Calculated properties

PBEsol run on orthorhombic ScNiP in Pnma finished: volume of the conventional unit cell (12 atoms) = 162.6 Å³
r2SCAN run on rhombohedral CdZn₃SnO₆ in R3m finished: conventional cell volume (hexagonal axes) = 414.6 Å³, number of atoms in the cell = 33